SrLa<sub>2</sub>GeN<sub>4</sub> in Cmcm; r²SCAN; shear modulus of elasticity 49.5 GPa; elastic modulus (E) 129 GPa; lateral contraction ratio ν 0.30; D<sub>calc</sub> 5.96 g/cc; bulk modulus under hydrostatic loading 107 GPa; elastic anisotropy index Aᵁ 0.59
CeGa<sub>2</sub>Al<sub>2</sub> in I4/mmm; r²SCAN; unscreened Drude plasma frequency ħω_p 4.58 eV; minimum Drude plasma frequency over polarization directions 4.10 eV; lowest plasmon energy 13.89 eV; total solar absorptance of an opaque surface 39 %; luminous transmittance of a 10 nm thick film 18 %; spectral width of the hyperbolic regime 0.00 eV